At the SG4 level, Ca2AlTaO6 in Fm-3m shows a volume of the conventional unit cell (40 atoms) of 450.7 Å³.

At the r2SCAN meta-GGA level, Al4Ir5Fe in P4/mmm, no. 123 shows a cell volume V of 134.4 Å³ and a number of atoms in the cell of 10.

At the rev-vdW-DF2 level, manganese disulphide in Pnnm, no. 58 (remark: not the ground state) shows a conventional cell volume (Z = 2) of 83.32 Å³.

According to r2SCAN meta-GGA, LaB2N3 in P21, no. 4 has a unit-cell volume of 148.2 Å³ and a number of atoms in the cell of 12.

At the HISS level, RhScLiSb in F-43m, no. 216 shows a cell volume (16 atoms) of 258.1 Å³.

According to PET-OMAD-S (machine-learned potential), lead niobate in R3, no. 146 has a cell volume V (hexagonal axes) of 1100 Å³ and a number of formula units Z of 9.

At the r2SCAN meta-GGA level, Al5NAs2P2 in R3m, no. 160 shows a unit cell volume (hexagonal axes, 30 atoms) of 578.2 Å³ and a volume per atom of 19.27 Å³.

According to r2SCAN meta-GGA, In4SbP3 in I-42m has a unit cell volume of 445.9 Å³ and a number of atoms in the cell of 16.

At the r2SCAN meta-GGA level, AlGa4P5 in I-4m2, no. 119 shows a unit cell volume (20 atoms) of 406.4 Å³.

According to PET-OMAD-S+D3(BJ) (machine-learned potential), C6H4BBrO2 in C2/c, no. 15 has a unit cell volume (56 atoms) of 631.1 Å³ and a volume per atom of 11.27 Å³.

According to PET-OMAD-S (machine-learned potential), Ru2Mo2CN3 in P3m1, no. 156 has a cell volume of 81.05 Å³ and a number of atoms in the cell of 8.

According to r2SCAN+D4, Nb8TaC3P5SBr in P3m1, no. 156 has a unit-cell volume of 287.7 Å³ and a number of atoms in the cell of 19.

According to r2SCAN+rVV10, MnRb2Cl4F2 in I4/mmm, no. 139 has a unit cell volume of 425.7 Å³ and a number of atoms in the cell of 18.

At the DFT (PBEsol) level, Zn3GeO4 in P1, no. 1 shows a conventional cell volume of 111.9 Å³ and a number of atoms in the cell of 8.

At the r2SCAN meta-GGA level, VRe4B3 in I4/mcm shows a unit cell volume of 347.5 Å³, a number of atoms in the cell of 32 and a volume per atom of 10.86 Å³.

According to DFT (PBEsol), Zn2PdRh in P4/mmm, no. 123 has a unit cell volume (4 atoms) of 53.42 Å³.

According to r2SCAN meta-GGA, Rh2MnTa in I4/mmm, no. 139 has a unit cell volume of 119.0 Å³, a number of formula units Z of 2 and a volume per atom of 14.88 Å³.

According to DFT (PBEsol), InB4Sb5 in R3m, no. 160 has a volume of the unit cell (hexagonal axes, Z = 3) of 627.8 Å³ and a volume per atom of 20.93 Å³.

According to DFT (PBEsol), rock-salt yttrium monosulphide has a cell volume V of 162.7 Å³ and a number of formula units Z of 4.

According to PET-MAD-S 1.6 (machine-learned potential), B6P5As in Cm, no. 8 has a volume of the unit cell (24 atoms) of 288.0 Å³ and a volume per atom of 12.00 Å³.

At the r2SCAN+U level, MgCu2SiS4 in Pmn21, no. 31 shows a unit-cell volume of 301.1 Å³ and a number of formula units Z of 2.

At the HSE06 hybrid DFT level, rock-salt potassium bromide shows a conventional cell volume (8 atoms) of 296.0 Å³.

At the r2SCAN meta-GGA level, LaPtGe2 in Cmcm shows a unit cell volume of 339.0 Å³, a number of atoms in the cell of 16 and a volume per atom of 21.19 Å³.

At the optB86b-vdW level, Au2PdK2 in Cmce, no. 64 shows a volume of the unit cell of 520.6 Å³, a number of atoms in the cell of 20 and a volume per atom of 26.03 Å³.

According to DFT-LDA, Sb3AlN3P in P3m1, no. 156 (remark: doubtful: it relaxed to a cell whose proportions differ from the given one's by over 8%) has a cell volume of 141.6 Å³ and a number of atoms in the cell of 8.

According to DFT-LDA, MgGeSi2N4 in I-4, no. 82 has a unit cell volume (16 atoms) of 178.8 Å³.

According to r2SCAN+rVV10, BiNO6Se in C2/c, no. 15 has a cell volume V (72 atoms) of 969.8 Å³.

According to HSE03, V3Se in Pm-3n, no. 223 has a cell volume V of 101.6 Å³ and a number of formula units Z of 2.

At the rVV10 level, PtZrSe4 in P2/m, no. 10 shows a cell volume of 144.5 Å³ and a number of atoms in the cell of 6.

At the r2SCAN meta-GGA level, Mn4STe3 in R3m, no. 160 (remark: not the ground state) shows a volume of the conventional unit cell (hexagonal axes) of 712.9 Å³, a number of formula units Z of 3 and a volume per atom of 29.71 Å³.

According to WC, HfZnO3 in R3c, no. 161 has a cell volume (hexagonal axes) of 342.4 Å³ and a number of atoms in the cell of 30.

At the DFT (PBEsol) level, TaNbC in P3m1 shows a unit cell volume of 41.15 Å³ and a number of atoms in the cell of 3.